Calculated properties

Q: What does r2SCAN give for a tetragonal RuIrPdPt(101) slab [P4mm, tetragonal] (terminated by a half-occupied layer of Ru over Pt)?
A: The work function is 5.0 eV.